With GGA-PBEsol, we obtain for zinc-blende BP (F-43m) (+1.2% uniaxial strain along [111]) an incompressibility of 163 GPa. As measured, unstrained BP (zincblende, F-43m) has a bulk modulus of 170 GPa. With SevenNet-l3i5 (machine-learned potential), we obtain for Ti3Ni2 (P-3m1) an incompressibility of 105 GPa. Calculations on gray antimony (Sb) with PET-OMAD-S (machine-learned potential) yield an incompressibility of 38 GPa. Measurements on Sb (R-3m) find a bulk modulus of 38.3 GPa (298 K, isothermal). With PET-OMAD-S (machine-learned potential), we obtain for orthorhombic AlHfB4 (Pmmm, orthorhombic) an incompressibility of 217 GPa. With r2SCAN meta-GGA, we obtain for orthorhombic Ga3ZnMg2Lu3 (Amm2, orthorhombic) an incompressibility of 74 GPa. Calculations on cubic Mo2NbTi (Fm-3m, cubic) with GGA-PBEsol yield an incompressibility of 207 GPa. With r2SCAN meta-GGA, we obtain for hexagonal ZnCeSi (P63/mmc, hexagonal) an incompressibility of 74 GPa. With PET-OMAD-S (machine-learned potential), we obtain for rock-salt AgBr (under 8 GPa) an incompressibility of 87 GPa. Experimentally, AgBr (Fm-3m) at ambient pressure has a bulk modulus of 40.6 GPa. With r2SCAN+rVV10, we obtain for cubic SnCsBr3 an incompressibility of 24 GPa. Calculations on TaSiGe2 (R-3m) with GGA-PBEsol yield an incompressibility of 115 GPa. Calculations on orthorhombic Sn2Ta (Fddd, orthorhombic) with r2SCAN meta-GGA yield an incompressibility of 112 GPa. Calculations on V (Im-3m) with DFT-LDA yield an incompressibility of 210 GPa. In the lab, it shows a bulk modulus of 156 GPa (bcc).